HfSnGe2O7 in C2
functional: DFT-r2SCAN
largest purely electronic Pockels coefficient rel: 1.25 pm/V